{"formula": "MoPd7", "sg": "P-6m2", "xc": "GGA-PBEsol", "unit-cell volume (8 atoms) [Å³]": 116.5}
{"formula": "Fe2CoPt3Ni2", "sg": "R3m", "xc": "PET-OMat-S (machine-learned potential)", "unit-cell volume (hexagonal axes) [Å³]": 317.1, "number of formula units Z": 3}
{"formula": "AgGaSSe", "sg": "R3m", "xc": "DFT-LDA", "unit-cell volume (hexagonal axes) [Å³]": 470.2, "number of atoms in the cell": 24}
{"formula": "hexagonal Sc6RuSe2", "sg": "P-62m, no. 189", "xc": "GGA-PBEsol", "unit-cell volume (Z = 1) [Å³]": 173.5}
{"formula": "trigonal ordered InSe0.75S0.25", "sg": "P3m1, no. 156", "xc": "rev-vdW-DF2", "unit-cell volume [Å³]": 233.9, "number of atoms in the cell": 8, "volume per atom [Å³]": 29.23}
{"formula": "hexagonal Ge3Si", "sg": "P6_3mc, no. 186", "xc": "SevenNet-l3i5 (machine-learned potential)", "unit-cell volume [Å³]": 182.7, "number of formula units Z": 2}
{"formula": "orthorhombic HfPd", "sg": "Pmma, no. 51", "xc": "GGA-PBEsol", "unit-cell volume [Å³]": 70.48, "number of atoms in the cell": 4}
{"formula": "tetragonal PbZrO4", "sg": "I4_1/a, no. 88", "xc": "r2SCAN+rVV10", "unit-cell volume (Z = 4) [Å³]": 289.9, "volume per atom [Å³]": 12.08}
{"formula": "orthorhombic SnGeSe2", "sg": "Pmc2_1, no. 26", "xc": "DFT-LDA", "unit-cell volume [Å³]": 190.0, "number of formula units Z": 2}
{"formula": "CaCo2SiSb", "sg": "I4mm", "xc": "r2SCAN meta-GGA", "unit-cell volume [Å³]": 170.2, "number of atoms in the cell": 10, "volume per atom [Å³]": 17.02}
{"formula": "tetragonal Nb2Ru5SiB2", "sg": "P4/mbm, no. 127", "xc": "r2SCAN meta-GGA", "unit-cell volume (20 atoms) [Å³]": 249.8}
{"formula": "tetragonal Ba16Y7CuMo8O48", "sg": "I4mm, no. 107", "xc": "r2SCAN+U", "unit-cell volume [Å³]": 2366, "number of atoms in the cell": 160}